Computed values

r²SCAN gives trigonal Ca1 Hg2 Sn2 Yb1 [P3m1, No. 156] a unit cell volume (6 atoms) of 156.4 Å³.
SCAN gives alpha-tin(II) selenide [Pnma, No. 62] a unit cell volume of 223.1 Å³, a number of formula units Z of 4 and a volume per atom of 27.89 Å³.
GGA-PBEsol predicts that tetragonal zirconium monosulfide [P4/nmm, No. 129] has a unit cell volume of 69.08 Å³, a number of formula units Z of 2 and a volume per atom of 17.27 Å³.
r²SCAN predicts that tetragonal Ge1 S4 Si1 [I-4, No. 82] has a unit cell volume of 279.5 Å³ and a number of formula units Z of 2.
PET-MAD-S 1.6 (machine-learned potential) gives orthorhombic Hf1 O8 Ti1 Zr2 [Cmmm, No. 65] a unit cell volume of 291.7 Å³, a number of formula units Z of 2 and a volume per atom of 12.15 Å³.
GGA-PBEsol predicts that B5N4P [I-4] has a unit cell volume of 138.7 Å³, a number of formula units Z of 2 and a volume per atom of 6.933 Å³.
r²SCAN gives cubic Mg1 Ni1 Pt1 Sc1 [F-43m, No. 216] a unit cell volume (16 atoms) of 251.2 Å³.
GGA-PBEsol gives cubic Ni1 Pb1 Th1 [F-43m, No. 216] a unit cell volume (12 atoms) of 282.9 Å³ and a volume per atom of 23.58 Å³.